DFT-PBE run on Zr4ReGa3 (I4/mcm) finished: net magnetic moment = 0.00 μB/formula unit
HSEsol run on tetragonal TlSe (I4/mcm) finished: net magnetic moment = 0.00 μB/formula unit
DFT (r2SCAN) run on MnFeCr4O8 (Imm2) (remark: another spin order may be lower) finished: net magnetic moment = 0.99 μB/formula unit
DFT (r2SCAN) run on Na5PoO6 (C2/m) finished: net magnetic moment = 1.00 μB/formula unit
r²SCAN+rVV10 run on K2Te (Fm-3m) finished: net magnetic moment = 0.00 μB/formula unit
DFT (r2SCAN) run on Tl3Zn2PdF9 (P-3m1) finished: net magnetic moment = 0.00 μB/formula unit
r²SCAN+rVV10 run on YZr2N3 (P-3m1) finished: net magnetic moment = 0.00 μB/formula unit
DFT (r2SCAN) run on HfZr2O3 (P-31m) finished: net magnetic moment = 0.00 μB/formula unit
DFT (r2SCAN) run on NiPt6Cu2 (Fmmm) finished: net magnetic moment = 0.00 μB/formula unit
DFT (r2SCAN) run on CoNi8 (I4/mmm) finished: net magnetic moment = 7.87 μB/formula unit
DFT (r2SCAN) run on Na2Ag3SbO8 (R-3) finished: net magnetic moment = 0.00 μB/formula unit
r²SCAN+U run on TiVO4 (P2/c) finished: net magnetic moment = 1.00 μB/formula unit
WC run on CoMn (Pm-3m) finished: net magnetic moment = 4.03 μB/formula unit
DFT (r2SCAN) run on YNb3C3 (P-3m1) finished: net magnetic moment = 0.00 μB/formula unit
HISS run on rutile MnO2 finished: net magnetic moment = 0.00 μB/formula unit
r²SCAN+U run on AlMo(BO3)2 (R-3) finished: net magnetic moment = 0.00 μB/formula unit
DFT (r2SCAN) run on half-Heusler GdNiSb finished: net magnetic moment = 0.00 μB/formula unit
DFT (r2SCAN) run on Nb4CoGa (Pm) finished: net magnetic moment = 0.00 μB/formula unit
DFT-PBEsol run on K2Pb2S3 (I213) finished: net magnetic moment = 0.00 μB/formula unit
DFT-PBE run on BaCoSi (P21/c) finished: net magnetic moment = 0.00 μB/formula unit
DFT-PBE run on NaSr2MnAs3 (Cm) (remark: another spin order may be lower) finished: net magnetic moment = 0.53 μB/formula unit
DFT (r2SCAN) run on Nd2NiRhC4 (Pmm2) (remark: 4f moments left out) finished: net magnetic moment = 0.00 μB/formula unit
r²SCAN+rVV10 run on MoSe2O7 (P1) finished: net magnetic moment = 0.00 μB/formula unit
r²SCAN+rVV10 run on ScTe (Fm-3m) finished: net magnetic moment = 0.00 μB/formula unit